First-principles data

Q: What does r²SCAN give for tetragonal CuNi₆Os [P4/mmm]?
A: The volumetric mass density is 11.45 g/cm3, the nearest-neighbor distance averaged over all atoms is 2.489 Å, the length of lattice vector a is 3.545 Å, the cell parameter along the c axis is 6.992 Å and the average Os-site bond length (12 nearest neighbors) is 2.496 Å.

Task: estimate the a learned potential result for a-Si₀.₃₇Al₀.₃₆Sc₀.₂₇O₁.₁₂₃N₀.₃₇₄.
Answer: specific mass 3.054 g/cm3, number of atoms per unit volume 82.816 atoms/nm³ and average cation coordination number 4.589

Task: estimate the r²SCAN+rVV10 result for amorphous 41.4Bi₂O₃·43.8PbO·14.8Al₂O₃ (remark: a learned potential made the glass).
Answer: specific mass 7.70 g/cm3

Task: estimate the r²SCAN result for orthorhombic B₃BeW₃ [Cmcm].
Answer: volumetric mass density 14.12 g/cm3, formation energy with respect to competing phases 12 meV atom⁻¹, cohesive energy Ec 6.97 eV/atom and DOS(EF) 0.29 per eV per atom

Q: What does HSE give for cubic AgBC₄N₄ (silver tetracyanoborate) [P-43m]?
A: The volumetric mass density is 1.913 g/cm3, the nearest-neighbor distance averaged over all atoms is 1.306 Å, the length of lattice vector a is 5.783 Å and the average Ag-site bond length (4 nearest neighbors) is 2.274 Å.
Experimentally, it has a density of 1.964 g/cm³ (cubic, X-ray density) and a = 5.732 Å (cubic).

Q: What does r²SCAN give for tetragonal Ti₃Zn₂ [I4/mmm]?
A: The volumetric mass density is 5.77 g/cm3, the formation energy with respect to competing phases is 2 meV atom⁻¹, the cohesive energy Ec is 3.60 eV/atom and the DOS(EF) is 0.76 per eV per atom.

Q: What does r²SCAN give for BaPdIn2Si [I4mm]?
A: The volumetric mass density is 6.81 g/cm3, the formation energy with respect to competing phases is 56 meV atom⁻¹, the cohesive energy Ec is 3.71 eV/atom and the DOS(EF) is 0.42 per eV per atom.

Task: estimate the r²SCAN result for monoclinic GeSe₄Sr₂ [P2₁/m].
Answer: volumetric mass density 4.646 g/cm3, nearest-neighbor distance averaged over all atoms 2.573 Å, length of lattice vector a 7.050 Å, lattice parameter b 7.045 Å, cell parameter along the c axis 8.521 Å and conventional unit cell angle β 107.8 °
When GeSe4Sr2 (orthorhombic, Ama2) is measured, the density is 4.66 g/cm³ (calculated from lattice parameters).

Q: What does r²SCAN give for La2Sn2O7 [P-1]?
A: The volumetric mass density is 6.12 g/cm3, the formation energy with respect to competing phases is 179 meV atom⁻¹ and the cohesive energy Ec is 5.75 eV/atom.

Task: estimate the r²SCAN result for tetragonal In₃Zr [I4/mmm].
Answer: volumetric mass density 8.08 g/cm3, formation energy with respect to competing phases -8 meV atom⁻¹, cohesive energy Ec 3.55 eV/atom and DOS(EF) 0.32 per eV per atom

Q: What does r²SCAN give for monoclinic Rh₂Sn₅ [C2/c]?
A: The volumetric mass density is 8.80 g/cm3, the formation energy with respect to competing phases is 92 meV atom⁻¹, the cohesive energy Ec is 4.14 eV/atom and the DOS(EF) is 0.41 per eV per atom.

Task: estimate the r²SCAN result for monoclinic Bi₂La₂Lu₂PSb [P2/m].
Answer: volumetric mass density 8.100 g/cm3, nearest-neighbor distance averaged over all atoms 3.076 Å, length of lattice vector a 7.699 Å, lattice parameter b 4.394 Å, cell parameter along the c axis 7.721 Å and conventional unit cell angle β 109.9 °

Task: estimate the r²SCAN result for tetragonal FeNi₉Ti₂ [P4/mmm].
Answer: volumetric mass density 8.385 g/cm3, nearest-neighbor distance averaged over all atoms 2.497 Å, length of lattice vector a 3.556 Å, cell parameter along the c axis 10.65 Å and average Ti-site bond length (12 nearest neighbors) 2.524 Å

Task: estimate the r²SCAN result for tetragonal Ag₂CdGeS₄ [I-4].
Answer: volumetric mass density 4.76 g/cm3, formation energy with respect to competing phases -9 meV atom⁻¹ and cohesive energy Ec 3.24 eV/atom
In the lab, Ag2CdGeS4 (orthorhombic) shows a density of 4.8334 g/cm³ (calculated from X-ray cell).

Q: What does r²SCAN give for rhombohedral N₃TiW [R32]?
A: The volumetric mass density is 8.54 g/cm3, the cohesive energy Ec is 6.30 eV/atom and the DOS(EF) is 0.47 per eV per atom.

Q: What does r²SCAN+U give for monoclinic Co₅Cu₂O₈ [P2/m]?
A: The volumetric mass density is 5.84 g/cm3 and the formation energy with respect to competing phases is 129 meV atom⁻¹.

Q: What does r²SCAN+rVV10 give for orthorhombic CuGaZn₂ [Pmm2]?
A: The volumetric mass density is 8.05 g/cm3, the formation energy with respect to competing phases is 82 meV atom⁻¹, the cohesive energy Ec is 2.64 eV/atom and the DOS(EF) is 0.23 per eV per atom.

Q: What does r²SCAN+rVV10 give for amorphous 26.5Nb₂O₅·52.9TiO₂·20.6Ta₂O₅ (remark: a learned potential made the glass)?
A: The specific mass is 5.13 g/cm3.

Task: estimate the r²SCAN result for rhombohedral Co₃Ta [R-3m].
Answer: volumetric mass density 12.54 g/cm3, formation energy with respect to competing phases 21 meV atom⁻¹, cohesive energy Ec 5.62 eV/atom and DOS(EF) 0.75 per eV per atom
In experiments on Co3Ta (α, Cu3Au type, Pm-3m), the density is 12.25 g/cm³ (X-ray density, metastable phase, X-ray diffraction).

Q: What does r²SCAN+rVV10 give for amorphous 56HfO₂·44ZrO₂ (remark: a learned potential made the glass)?
A: The gravimetric density is 7.721 g/cm3, the Young's modulus E is 149 GPa, the average cation coordination number is 6.51, the mean bond length is 2.118 Å and the formation energy E_f is -3.70 eV/atom.

Task: estimate the r²SCAN+rVV10 result for orthorhombic IrTa₆W₅ [Immm].
Answer: volumetric mass density 18.41 g/cm3, formation energy with respect to competing phases 17 meV atom⁻¹, cohesive energy Ec 8.54 eV/atom and DOS(EF) 0.42 per eV per atom

Q: What does r²SCAN give for LaTiAg6 [P3m1]?
A: The volumetric mass density is 8.71 g/cm3, the formation energy with respect to competing phases is 49 meV atom⁻¹, the cohesive energy Ec is 3.34 eV/atom and the DOS(EF) is 0.49 per eV per atom.

Task: estimate the r²SCAN result for monoclinic CdCsP₂Sb [C2/m].
Answer: volumetric mass density 4.618 g/cm3, nearest-neighbor distance averaged over all atoms 2.732 Å, length of lattice vector a 15.05 Å, lattice parameter b 4.088 Å, cell parameter along the c axis 10.93 Å and conventional unit cell angle β 113.5 °

Task: estimate the r²SCAN result for tetragonal AlCu₂LaMg [I-4m2] (remark: elastically unstable).
Answer: volumetric mass density 5.33 g/cm3